Computed values

According to r²SCAN, Nb₂Pd₂Pt in Immm has a V_zz(Nb) of 2.14 ×10²¹ V/m², a quadrupole asymmetry parameter for niobium of 0.54, a magnitude of e²qQ/h at the Nb site of 16.6 MHz, a highest pure quadrupole resonance frequency of niobium of 2.70 MHz, a V_zz(Pd) of -3.82 ×10²¹ V/m² and a quadrupole asymmetry parameter for palladium of 0.44.